Computed values

r2SCAN run on RbTlTe3 (No. 44) finished: cell volume (Z = 2) = 377.5 Å³
r²SCAN+rVV10 run on Ag5Os2Cl12 (No. 2) finished: cell volume = 455.4 Å³, number of atoms in the cell = 19
r2SCAN run on LiRhGeO4 (Imma) finished: cell volume = 290.6 Å³, number of atoms in the cell = 28
r2SCAN run on BaCu4P2 (No. 12) finished: cell volume = 242.1 Å³, number of atoms in the cell = 14
PBEsol run on Cu2ZnIn2Se5 (Cm) finished: cell volume (Z = 2) = 474.8 Å³
r²SCAN+D3(BJ) run on LiAg2Sb (No. 225) finished: cell volume = 294.9 Å³, number of formula units Z = 4, volume per atom = 18.43 Å³
PBEsol run on Cs2PtF4Cl2 (No. 139) finished: cell volume (18 atoms) = 406.2 Å³
optB86b-vdW run on NaV2O4 (No. 15) finished: cell volume (Z = 4) = 313.0 Å³
PBE run on Gd2SiS (No. 166) finished: cell volume (hexagonal axes, Z = 3) = 288.7 Å³, volume per atom = 24.06 Å³
AM05 run on NbN (Fm-3m) finished: cell volume = 85.52 Å³, number of formula units Z = 4
PBEsol run on AuTe2I (No. 51) finished: cell volume (8 atoms) = 239.0 Å³
r²SCAN+rVV10 run on FeWO4Cl (No. 129) finished: cell volume (Z = 2) = 228.3 Å³
LDA run on CsNa2TaS4 (I-42m) finished: cell volume = 436.0 Å³, number of atoms in the cell = 16
LDA run on Cu2CdSiSSe3 (No. 8) finished: cell volume = 330.6 Å³, number of formula units Z = 2
r²SCAN+D3(BJ) run on CdSbO2F (No. 11) finished: cell volume = 153.4 Å³, number of formula units Z = 2, volume per atom = 15.34 Å³
BEEF-vdW run on AlGa5Si6P6 (No. 8) finished: cell volume (Z = 2) = 747.6 Å³, volume per atom = 20.77 Å³